HSE06 hybrid DFT predicts that Ag3SF (P2_1/c) has a calculated band gap of 0.93 eV.
r2SCAN meta-GGA gives La6C2NS3 (C2/m) a volume of 23.0 Å³/atom.
GGA-PBEsol predicts that Cs2KAt3 (P-3m1) has a lowest optical phonon at the zone centre (negative if imaginary) of 28.87 cm⁻¹, a mean electronic relative permittivity of 3.215, a long-wavelength refractive index (mean over directions) of 1.793 and a birefringence (extraordinary less ordinary index) of 0.010.
r2SCAN meta-GGA predicts that AgZnSn (I4/mmm) has a mean Bader basin volume (Ag) of 18.7 Å³, a mean Bader basin volume (Zn) of 13.7 Å³ and a mean Bader basin volume (Sn) of 26.9 Å³.
r²SCAN+rVV10 predicts that Rh(111) on NaCl(001) (rock salt structure) (remark: this method failed a lab check: a work of adhesion's change between two substrates) has a work of separation of 0.54 J/m², a work of adhesion (at most twice the metal's surface energy) of 0.54 J/m² and a contact angle of 143 degrees.
r2SCAN meta-GGA predicts that ScZrPdCu (F-43m) has a volume of 17.8 Å³/atom.
r2SCAN meta-GGA predicts that Ba3Zn3Al (Cmcm) has a states at the Fermi level of 0.51 per eV per atom.
r2SCAN meta-GGA predicts that Ti5Cu (Cmmm) has a formation energy of 0.04 eV/atom.
GGA-PBEsol predicts that Sr2Sc (R-3m) has a calculated band gap of 0.00 eV.
HSE06 hybrid DFT predicts that Ho6BiO12 (R-3) (remark: 4f levels left out) has a calculated gap of one spin of 3.88 eV.
HSE06 hybrid DFT predicts that Mg2Mn(PO4)2 (P21/c) has an electronic permittivity of 2.46, a refractive index of 1.57, a birefringence of 0.021, a reflectance below the gap of 0.049 and an electronic polarisability of 12.9 Å³ per formula unit.
r2SCAN meta-GGA gives Ru2MoGe (P4/mmm) a resistivity times mean free path along worst axis of 13.9 ×10⁻¹⁶ Ω m².
r²SCAN+rVV10 gives NaBr·2H2O (P2_1/c) a bulk over shear modulus of 3.09, a longitudinal sound speed of 3.55 km/s, a transverse sound speed of 1.69 km/s, a mean sound speed of 1.90 km/s, a Debye temperature of 243 K and a minimum lattice thermal conductivity of 0.71 W/(m K).
HSE06 hybrid DFT predicts that La2PtSe (P4/mmm) has a lowest optical phonon at the zone centre (negative if imaginary) of 61.55 cm⁻¹.
HSE06 hybrid DFT gives LuVNO (P4/mmm) a magnetic moment of 0.00 μB/atom.
PET-OMAD-S (machine-learned potential) predicts that Ti2WAl3 (P-3m1) has a bulk modulus of 133 GPa.
r2SCAN meta-GGA predicts that V5Pt (C2/m) has a calculated band gap with spin-orbit coupling of 0.00 eV.
SCAN+rVV10 predicts that YHOS (010) (P2_1/m) (9.7 Å slab) (remark: doubtful: it includes the strain energy of another functional's geometry) has a surface energy of 0.92 J/m2.
r2SCAN meta-GGA gives Au4SnSb (C2/m) an interband ε2 (3 eV) of 8.6 and an interband ε2 (5 eV) of 4.9.
r2SCAN meta-GGA gives Ti2TcRu (Fm-3m) an interband ε2 (0.5 eV) of 11, an interband ε2 (0.75 eV) of 15, an interband ε2 (1 eV) of 18, an interband ε2 (1.25 eV) of 10, an interband ε2 (1.5 eV) of 11 and an interband ε2 (2 eV) of 34.
PET-OMAD-S (machine-learned potential) gives ZnHgSeTe (P3m1) a formation energy of -0.31 eV/atom.
r2SCAN meta-GGA predicts that La3Y2Ir2 (C2/m) has a states at the Fermi level per eV per atom of its element (La 5d) of 0.87, a states at the Fermi level per eV per atom of its element (La 4f) of 0.094, a states at the Fermi level per eV per atom of its element (Y 4d) of 0.82 and a states at the Fermi level per eV per atom of its element (Ir 5d) of 0.17.
r²SCAN shifted to the HSE06 gap predicts that Na4H3Cl (R-3m) has an onset of direct absorption at 1 per μm of 5.09 eV, a calculated onset above band gap of 0.17 eV, an onset of direct absorption at 10 per μm of 5.60 eV, a direct absorption at 589 nm of 0.00 per μm and an efficiency of an ideal solar cell 0.5 μm thick by direct absorption of 0.0 %.
HSE06 hybrid DFT predicts that indium monobismuthide (P2/m) (ordered, space group P2/m, 50% unlike pairs) has a calculated band gap of 0.00 eV.
HSE06 with spin–orbit coupling gives hole-type charge carriers in ordered Ga0.25Al0.75N (Pm) a Seebeck coefficient at 600 K (doping 1e+18 per cm³) of 742 μV/K, a Seebeck coefficient at 600 K (doping 1e+19 per cm³) of 544 μV/K, a Seebeck coefficient at 600 K (doping 1e+20 per cm³) of 348 μV/K and a Seebeck coefficient at 600 K (doping 1e+21 per cm³) of 171 μV/K.
HSE06 hybrid DFT predicts that KCaSmBr6 (P-31c) (remark: 4f levels left out) has a calculated band gap of 5.54 eV.
r2SCAN meta-GGA gives zirconium thallium carbide MAX phase (remark: without LO-TO splitting) a highest zone-center phonon of 564 cm-1.
r²SCAN+rVV10 gives BaYCuTeS2 (Cmcm) (remark: has imaginary modes) a most imaginary phonon frequency of -27 cm-1, a highest phonon frequency of 291 cm-1 and a highest longitudinal phonon frequency at gamma of 291 cm-1.
r²SCAN+rVV10 gives C2/c Pd5B2(100) on Cmcm Hf3AlN(001) a work of separation of 3.98 J/m², a shortest distance across of 2.47 Å and a contact potential of 0.759 eV.
r²SCAN+rVV10 predicts that Zn2MnTe3 (Cc) has a field gradient Vzz (Mn) of 0.27 ×10²¹ V/m², a field gradient's asymmetry (Mn) of 0.68, a quadrupole coupling size (Mn) of 2.13 MHz and a highest NQR line (Mn) of 0.595 MHz.
r2SCAN meta-GGA predicts that Cs2Cu2GeTe4 (Ibam) has a formation energy of -0.56 eV/atom.
r²SCAN+rVV10 shifted to the HSE06 gap gives CsLaTeBr2 (Cmcm) a refractive index at long wavelengths of 2.10, an electronic permittivity of 4.42, a refractive index at 589 nm of 2.23, a birefringence at long wavelengths of 0.211, a birefringence at 589 nm of 0.289 and an onset of direct absorption at 1 per μm of 1.85 eV.